DFT results

With r²SCAN with independent particles and HSE06's gap, at long wavelengths, we obtain for Zr3Ba4TeO12 (Im-3m) a long-wavelength birefringence in the independent-particle approximation of 0.000 and an index of refraction n(λ → ∞) at the independent-particle level of 2.17.